First-principles data

CsTi2V3O12 (R-3c, no. 167), temperature: 300, mass of: Ti, mass: 178.5; Boltzmann equation in r²SCAN+U, with Ti's mass set to 178.5; Tr(κph)/3 at T = 300 K from the phonon Boltzmann equation at the r2SCAN+U level, with one atomic species assigned a different mass 1.40 W/(m·K); phonon thermal conductivity κph in the best heat-conducting direction at 300 K with the mass of one atomic species altered (Boltzmann transport, r2SCAN with a Hubbard U correction) 1.48 W/(m·K); lowest directional κL at 300 K (r2SCAN+U, phonon BTE, one element's mass altered) 1.36 W/(m·K); lattice thermal conductivity anisotropy ratio κ_max/κ_min at 300 K (BTE, r2SCAN+U, one element's mass changed) 1.09; r2SCAN+U BTE mean phonon thermal conductivity κph at 300 K with no isotope disorder and the mass of one element substituted 1.40 W/(m·K); mean phonon Γ/ω at 300 K (r2SCAN+U BTE, atomic mass of one species altered) 5.49 %
CuMoO2 (R-3m, no. 166), temperature: 300, mass of: Cu, mass: 23.0; Boltzmann equation in r²SCAN+U, with Cu's mass set to 23 (remark: without scattering by spins); Tr(κph)/3 at T = 300 K from the phonon Boltzmann equation at the r2SCAN+U level, with one atomic species assigned a different mass 24.45 W/(m·K); phonon thermal conductivity κph in the best heat-conducting direction at 300 K with the mass of one atomic species altered (Boltzmann transport, r2SCAN with a Hubbard U correction) 29.32 W/(m·K); lowest directional κL at 300 K (r2SCAN+U, phonon BTE, one element's mass altered) 22.01 W/(m·K); lattice thermal conductivity anisotropy ratio κ_max/κ_min at 300 K (BTE, r2SCAN+U, one element's mass changed) 1.33; r2SCAN+U BTE mean phonon thermal conductivity κph at 300 K with no isotope disorder and the mass of one element substituted 25.81 W/(m·K); r²SCAN+U phonon BTE thermal conductivity in the a direction at 300 K with a modified mass for one atomic species 22.01 W/(m·K)